Calculations on Sc₅Pt₂Au₃Sn₃Sb₂ (Imm2, orthorhombic) (temperature: 300, bands: hse06, carriers: holes, doping: 19) with perturbation theory (r2SCAN) yield an electronic permittivity, as AMSET was given it of 17.6.
With perturbation theory (r2SCAN), we obtain for Zr₂N₂Se (P6₃/mmc, hexagonal) an electronic permittivity, as AMSET was given it of 9.3.